DFT results

When L12 Ni3Sn (space group Pm-3m) is calculated with r2SCAN, the ωp is 1.7 eV, the root mean square electron velocity on the Fermi surface is 0.14 ×10⁶ m/s, the electronic density of states N(EF) for both spin directions is 0.70 per eV per atom, the λep is 0.11, the transport electron-phonon coupling constant is 0.13 and the phonon energy at which the cumulative transport electron-phonon coupling reaches half its total is 17 meV. When Hf2PdSb3 (space group P-4m2) is calculated with PBEsol with spin–orbit coupling, the ωp is 3.7 eV, the root mean square electron velocity on the Fermi surface is 0.49 ×10⁶ m/s, the electronic density of states N(EF) for both spin directions is 0.47 per eV per atom, the λep is 0.53, the transport electron-phonon coupling constant is 0.52 and the phonon energy at which the cumulative transport electron-phonon coupling reaches half its total is 11 meV. When Li2Nd2Si3 (space group Cmcm) is calculated with r2SCAN, the a-axis plasma energy is 2.0 eV, the plasma energy ħω_p in the b direction is 1.4 eV and the plasma energy along the c axis is 1.9 eV. We ran PBEsol with spin–orbit coupling on Ta3W (space group Immm) and found that its ωp is 6.8 eV, its root mean square electron velocity on the Fermi surface is 0.57 ×10⁶ m/s, its electronic density of states N(EF) for both spin directions is 0.93 per eV per atom, its λep is 0.52, its transport electron-phonon coupling constant is 0.48 and its phonon energy at which the cumulative transport electron-phonon coupling reaches half its total is 16 meV.